Calculated properties

| Crystal | Symmetry | Method | Remark | Result |
|---|---|---|---|---|
| La2NiGa | P21/m, No. 11 | revTPSS | - | unit cell volume (8 atoms) 193.9 Å³ |
| tetragonal double perovskite barium yttrium tantalate | - | r²SCAN | - | unit-cell volume 301.8 Å³; number of atoms in the cell 20 |
| Cd3Sc3As3SeS2 | Cm | rVV10+SOC | - | volume of the unit cell (24 atoms) 674.5 Å³ |
| Zn5Cu3 | P4/mmm, No. 123 | PET-OMAD-S (machine-learned potential) | doubtful: it relaxed to a cell whose proportions differ from the given one's by over 8% | cell volume V 101.2 Å³; number of formula units Z 1 |
| SrFeCoP2 | I-4m2, No. 119 | MACE-MPA-0 (machine-learned potential) | - | unit cell volume 164.4 Å³; number of formula units Z 2 |
| TiRu3B | Pm-3m, No. 221 | r²SCAN | - | unit-cell volume (5 atoms) 65.45 Å³ |
| MgGe2B12 | Pnma, No. 62 | r²SCAN+rVV10 | - | conventional cell volume 576.0 Å³; number of formula units Z 4 |
| cesium manganese bromide (CsMnBr3) | P63/mmc, No. 194 | r²SCAN+rVV10 | not the ground state | cell volume 318.2 Å³; number of atoms in the cell 10 |
| ZnIn2SnF6 | R-3, No. 148 | r²SCAN | - | volume of the conventional unit cell (hexagonal axes, Z = 3) 480.3 Å³ |
| orthorhombic osmium diboride | - | PET-OMat-S (machine-learned potential) | - | unit cell volume 55.76 Å³; number of atoms in the cell 6 |
| HgGa2Se2S2 | P-4m2, No. 115 | r²SCAN+rVV10 | - | volume of the conventional unit cell (7 atoms) 171.4 Å³ |
| Ge4Se3Te | Pm, No. 6 | rev-vdW-DF2 | - | cell volume 197.6 Å³; number of formula units Z 1 |